Calculated properties

Crystal  Space group  Case  Theory  Remark  Result
La3Ir2Cu3  Cmcm  -  r2SCAN  -  hull distance 49 meV per atom; E_coh per atom 5.15 eV atom⁻¹; DOS at the Fermi level 0.57 per eV per atom; bare linear specific-heat coefficient γ_b 10.72 mJ/(mol K²); volumetric mass density 9.20 g/cm3; heat of formation with spin-orbit effects included -0.427 eV atom⁻¹
Y4RhAl  F-43m  -  r2SCAN  -  constant-volume heat capacity at 50 K 57.6 J/(mol K); constant-volume heat capacity at 100 K 111.0 J/(mol K); constant-volume heat capacity at 200 K 138.0 J/(mol K); constant-volume heat capacity at 298 K 144.0 J/(mol K); constant-volume heat capacity at 600 K 148.2 J/(mol K); constant-volume heat capacity at 1000 K 149.4 J/(mol K)
AlZn2Au7  C2/c  -  r2SCAN  -  hull distance 12 meV per atom; E_coh per atom 3.25 eV atom⁻¹; DOS at the Fermi level 0.26 per eV per atom; bare linear specific-heat coefficient γ_b 6.1 mJ/(mol K²); volumetric mass density 15.33 g/cm3; heat of formation with spin-orbit effects included -0.206 eV atom⁻¹
corundum-type titanium sesquioxide (Ti2O3)  -  -  PBEsol+DMFT  -  coefficient of the T-linear term in the electronic heat capacity 7.355 mJ/(mol K²)
CuSn alloyed with Ga at 2 of 10 Sn positions  -  -  r2SCAN  -  volume change on formation from the elements -4.33 %; ΔH_f -0.0377 eV/atom; energy above the convex hull of competing phases 0.029 eV/atom
In10Ca7  R-3m  -  r2SCAN  -  hull distance 129 meV per atom; E_coh per atom 2.73 eV atom⁻¹; DOS at the Fermi level 0.41 per eV per atom; bare linear specific-heat coefficient γ_b 16.3 mJ/(mol K²); volumetric mass density 4.78 g/cm3
U2MnO2Se3  I4/mmm  -  r2SCAN  -  hull distance 45 meV per atom; E_coh per atom 5.65 eV atom⁻¹; DOS at the Fermi level 0.43 per eV per atom; bare linear specific-heat coefficient γ_b 8.00 mJ/(mol K²); volumetric mass density 8.62 g/cm3; heat of formation with spin-orbit effects included -2.219 eV atom⁻¹
Co5Hf  F-43m  -  r2SCAN  -  hull distance 45 meV per atom; E_coh per atom 5.12 eV atom⁻¹; DOS at the Fermi level 0.97 per eV per atom; bare linear specific-heat coefficient γ_b 13.74 mJ/(mol K²); volumetric mass density 10.49 g/cm3; heat of formation with spin-orbit effects included -0.127 eV atom⁻¹
Au2Al with Ag on 5 of 16 Au sites and Zn on 4 of 8 Al sites  -  -  r2SCAN  -  volume change on formation from the elements -2.02 %; ΔH_f -0.2211 eV/atom; energy above the convex hull of competing phases 0.0054 eV/atom
B19 VPt  Pmma  -  PBEsol+DMFT  -  coefficient of the T-linear term in the electronic heat capacity 6.516 mJ/(mol K²)
FeTm3Si3  C2/m  -  r2SCAN  -  hull distance 2 meV per atom; DOS at the Fermi level 0.45 per eV per atom; bare linear specific-heat coefficient γ_b 7.49 mJ/(mol K²); volumetric mass density 8.06 g/cm3; total magnetization excluding 4f moments 0.00 μB per formula unit
ScFeBa2O5  P21/m  -  r2SCAN+U  -  constant-volume heat capacity at 50 K 42.3 J/(mol K); constant-volume heat capacity at 100 K 98.1 J/(mol K); constant-volume heat capacity at 200 K 159.3 J/(mol K); constant-volume heat capacity at 298 K 186.3 J/(mol K); constant-volume heat capacity at 600 K 213.3 J/(mol K); constant-volume heat capacity at 1000 K 220.5 J/(mol K)
CrMoW2N4  P-62m  -  PBEsol+DMFT  -  coefficient of the T-linear term in the electronic heat capacity 13.960 mJ/(mol K²)
Pt3MgLa2P4  P-4m2  -  r2SCAN  -  hull distance 123 meV per atom; E_coh per atom 5.15 eV atom⁻¹; DOS at the Fermi level 0.29 per eV per atom; bare linear specific-heat coefficient γ_b 6.9 mJ/(mol K²); volumetric mass density 9.06 g/cm3; heat of formation with spin-orbit effects included -1.125 eV atom⁻¹
InRhIrTa  I-4m2  -  PBEsol+DMFT  -  coefficient of the T-linear term in the electronic heat capacity 3.816 mJ/(mol K²)
Sr3In2P4  Pnnm  -  r2SCAN+rVV10  -  constant-volume heat capacity at 50 K 69.3 J/(mol K); constant-volume heat capacity at 100 K 140.4 J/(mol K); constant-volume heat capacity at 200 K 194.4 J/(mol K); constant-volume heat capacity at 298 K 209.7 J/(mol K); constant-volume heat capacity at 600 K 220.5 J/(mol K); constant-volume heat capacity at 1000 K 223.2 J/(mol K)
Pd3V  Pm-3m  +0.75% uniaxial strain along [111]  PBEsol+DMFT  not the ground state  coefficient of the T-linear term in the electronic heat capacity 73.72 mJ/(mol K²)
AlCo2  P63/mmc  on the lattice of Pd2Al  PBEsol+DMFT  -  coefficient of the T-linear term in the electronic heat capacity 156.18 mJ/(mol K²)
TiCu2Al  P63/mmc  -  PBEsol+DMFT  -  coefficient of the T-linear term in the electronic heat capacity 4.600 mJ/(mol K²)
Nb2Ca4O9  P21/c  -  r2SCAN  -  constant-volume heat capacity at 50 K 39 J/(mol K); constant-volume heat capacity at 100 K 123 J/(mol K); constant-volume heat capacity at 200 K 238 J/(mol K); constant-volume heat capacity at 298 K 296 J/(mol K); constant-volume heat capacity at 600 K 350 J/(mol K); constant-volume heat capacity at 1000 K 364 J/(mol K)
GaIn4Ag7  C2/m  -  r2SCAN  -  hull distance 45 meV per atom; E_coh per atom 2.72 eV atom⁻¹; DOS at the Fermi level 0.24 per eV per atom; bare linear specific-heat coefficient γ_b 6.7 mJ/(mol K²); volumetric mass density 9.05 g/cm3
RhRuVGe  I-4m2  -  r2SCAN  -  hull distance 51 meV per atom; E_coh per atom 5.50 eV atom⁻¹; DOS at the Fermi level 0.56 per eV per atom; bare linear specific-heat coefficient γ_b 5.28 mJ/(mol K²); volumetric mass density 10.02 g/cm3
Y4Sb2PTe  P2/m  -  r2SCAN+rVV10  -  hull distance 63 meV per atom; E_coh per atom 5.19 eV atom⁻¹; DOS at the Fermi level 0.24 per eV per atom; bare linear specific-heat coefficient γ_b 4.40 mJ/(mol K²); volumetric mass density 5.70 g/cm3; heat of formation with spin-orbit effects included -1.564 eV atom⁻¹
Sn4Au3Rb  P4/mmm  -  a learned potential, harmonic, on a structure that the potential relaxed and DFT didn't  -  MLIP ratio of the top to the bottom of the first phonon gap (1 if gapless) 1; vibrational zero-point energy calculated with a machine learning force field 16.8 meV per atom; S_vib (298 K, MLIP) 388.8 J/(mol K)